DFT results

Ba2OI2 in Cmmm by GGA-PBE => unit cell volume 361.1 Å³, number of atoms in the cell 10, volume per atom 36.11 Å³